{"formula": "Sr4GaTaO8", "sg": "Cmmm", "xc": "DFT (r2SCAN)", "per-axis rms displacement of Sr atoms from equilibrium at 298 K [angstrom]": 0.083, "per-axis rms displacement of Ga atoms from equilibrium at 298 K [angstrom]": 0.061, "per-axis rms displacement of Ta atoms from equilibrium at 298 K [angstrom]": 0.055, "per-axis rms displacement of O atoms from equilibrium at 298 K [angstrom]": 0.092}
{"formula": "ordered Ba2AuAs0.5P0.5", "sg": "#10", "xc": "r2SCAN+rVV10", "per-axis rms displacement of Ba atoms from equilibrium at 298 K [angstrom]": 0.122, "per-axis rms displacement of Au atoms from equilibrium at 298 K [angstrom]": 0.152, "per-axis rms displacement of As atoms from equilibrium at 298 K [angstrom]": 0.127, "per-axis rms displacement of P atoms from equilibrium at 298 K [angstrom]": 0.126}
{"formula": "Dy3NiGaS7", "sg": "#173", "xc": "DFT (r2SCAN)", "per-axis rms displacement of Dy atoms from equilibrium at 298 K [angstrom]": 0.089, "per-axis rms displacement of Ni atoms from equilibrium at 298 K [angstrom]": 0.090, "per-axis rms displacement of Ga atoms from equilibrium at 298 K [angstrom]": 0.087, "per-axis rms displacement of S atoms from equilibrium at 298 K [angstrom]": 0.088}
{"formula": "Zr5Sn3P", "sg": "#193", "xc": "DFT (r2SCAN)", "per-axis rms displacement of Zr atoms from equilibrium at 298 K [angstrom]": 0.069, "per-axis rms displacement of Sn atoms from equilibrium at 298 K [angstrom]": 0.071, "per-axis rms displacement of P atoms from equilibrium at 298 K [angstrom]": 0.073}
{"formula": "NiTeO4", "sg": "#14", "xc": "r2SCAN+U", "per-axis rms displacement of Ni atoms from equilibrium at 298 K [angstrom]": 0.065, "per-axis rms displacement of Te atoms from equilibrium at 298 K [angstrom]": 0.050, "per-axis rms displacement of O atoms from equilibrium at 298 K [angstrom]": 0.074}
{"formula": "YSi3N5", "sg": "#19", "xc": "DFT (r2SCAN)", "per-axis rms displacement of Y atoms from equilibrium at 298 K [angstrom]": 0.074, "per-axis rms displacement of Si atoms from equilibrium at 298 K [angstrom]": 0.054, "per-axis rms displacement of N atoms from equilibrium at 298 K [angstrom]": 0.073}
{"formula": "PtN2Se2", "sg": "#12", "xc": "r2SCAN+rVV10", "per-axis rms displacement of Pt atoms from equilibrium at 298 K [angstrom]": 0.077, "per-axis rms displacement of N atoms from equilibrium at 298 K [angstrom]": 0.316, "per-axis rms displacement of Se atoms from equilibrium at 298 K [angstrom]": 0.086}
{"formula": "CsSnS3", "sg": "#2", "xc": "r2SCAN+rVV10", "per-axis rms displacement of Cs atoms from equilibrium at 298 K [angstrom]": 0.180, "per-axis rms displacement of Sn atoms from equilibrium at 298 K [angstrom]": 0.138, "per-axis rms displacement of S atoms from equilibrium at 298 K [angstrom]": 0.157}